DFT results

compound & symmetry & case & theory & atomic volume [Å^3/atom] \\
\hline
Ag3Ta & I4/mmm, #139 & nonmagnetic calculation & r2SCAN & 17.1 \\
Al2FeMn3B4 & Cm, #8 & - & SevenNet-l3i5 (machine-learned potential) & 9.1 \\
Pt4Ru & I4/m, #87 & - & SevenNet-l3i5 (machine-learned potential) & 15.2 \\
RhZr2As & Amm2, #38 & - & r2SCAN & 18.6 \\
Pd3Zr3Ti2HfMg3 & Cmm2, #35 & - & r2SCAN & 19.0 \\
Pt6ScU & P4/mmm, #123 & - & r2SCAN & 16.8 \\
SnBi2Te5 & C2, #5 & - & r2SCAN+rVV10 & 33.9 \\
Hg2Zn3Se4Te & R3m & at 4 GPa & MACE-MPA-0 (machine-learned potential) & 25.8 \\